Q: What does r²SCAN with HSE06 band edges give for Fe on Mg's site in Mg2ZnS3 (space group Cc) (site 4a at 0 0.08 0)?
A: The emission width at 300 K (electron capture at charge +1) is 0.36 eV.